We ran hybrid DFT (HSE06) on Cs2AuH5 (space group I4mm) and found that its volume of the unit cell is 376.5 Å³ and its number of formula units Z is 2.

We ran r2SCAN+rVV10 on MgCoSb2 (space group P-3m1) and found that its unit cell volume is 81.28 Å³ and its number of formula units Z is 1.